Simulation summary

Ti₄GaC₂(010) (Cmcm), terminated by a half layer of Ti, with Ti beneath by DFT (r2SCAN) -> γ_surf 2.71 J m⁻²
MgYPt₄Al₂(112̄0) (R3̄m), 6.4 Å slab by DFT-PBEsol -> γ_surf 1.51 J m⁻²
C₉H₅N₃S (P1̄) by r²SCAN+rVV10 -> stiffness matrix element C45 3.5 GPa, stiffness matrix element C46 3.1 GPa, stiffness matrix element C56 2.5 GPa
Y₆SiAs₂S₃ (C2/m) by DFT (r2SCAN) -> Y 4d PDOS at EF (states/eV/Y atom) 0.41, Si 3p PDOS at EF (states/eV/Si atom) 0.12, As 4s PDOS at EF (states/eV/As atom) 0.002, As 4p PDOS at EF (states/eV/As atom) 0.075, S 3p PDOS at EF (states/eV/S atom) 0.054
C₇H₅ClO₂Ru (P2₁/c) by r²SCAN+rVV10 -> electric field gradient Vzz at Ru 11.5 ×10²¹ V/m², asymmetry parameter of the electric field gradient at Ru 0.74, absolute value of the nuclear quadrupole coupling constant of ruthenium 128 MHz, frequency of the uppermost Ru NQR line 35.5 MHz, electric field gradient Vzz at Cl 20.9 ×10²¹ V/m², asymmetry parameter of the electric field gradient at Cl 0.04
Cu₂HgSnSe₃S (Cm) by r²SCAN+rVV10 -> E_form -0.34 eV per atom
Ti₄AuTl₃ (P4/mmm) by HISS+SOC -> electronic DOS in a window of about ±0.2 eV centered on the Fermi energy 0.621 states/eV per atom
Sr₂Ca₆Pd (Fm3̄m) by DFT (r2SCAN) -> average volume of strontium atoms by Bader partitioning 36.1 Å^3, average volume of calcium atoms by Bader partitioning 39.8 Å^3, average volume of palladium atoms by Bader partitioning 66.5 Å^3